DFT results

compound; symmetry; functional; remark; result
Li3Ba2MgSb4; P-4m2; r2SCAN; -; "conventional cell volume 270.8 Å³; number of formula units Z 1"
GaFeO3; Pm-3m, cubic; PET-OMat-S (machine-learned potential); -; conventional cell volume (5 atoms) 55.34 Å³
BaLa2Co; P-3m1; r2SCAN; -; "conventional cell volume 147.9 Å³; number of formula units Z 1"
Ag2Rh5; I4/mmm, tetragonal; r²SCAN+D3(BJ)-ATM; -; "conventional cell volume 203.9 Å³; number of formula units Z 2"
NiCuSn2; P-3m1; HISS; -; "conventional cell volume (Z = 1) 70.22 Å³; volume per atom 17.56 Å³"
ilmenite-type MgGeO3; -; mBEEF; doubtful: the differences between the cells may be largely numerical noise or rounding; "conventional cell volume (hexagonal axes, Z = 6) 290.2 Å³; volume per atom 9.675 Å³"
N; Cmcm, orthorhombic; HSE06+D3; doubtful: two programs disagree under rev-vdW-DF2; conventional cell volume (8 atoms) 170.4 Å³
rock-salt TiN; Fm-3m; PBE; -; "conventional cell volume 76.63 Å³; number of atoms in the cell 8"
Mg4RhAg3; P4/mmm, tetragonal; PBEsol; -; "conventional cell volume 134.7 Å³; number of atoms in the cell 8"
Xe; P63/mmc; LDA; -; "conventional cell volume 100.0 Å³; number of atoms in the cell 2"
Co2PuI8; P-1; r²SCAN+U+rVV10; -; "conventional cell volume (11 atoms) 429.7 Å³; volume per atom 39.06 Å³"
NaCuPdO2; Imma, orthorhombic; r²SCAN+rVV10; -; conventional cell volume (Z = 4) 285.0 Å³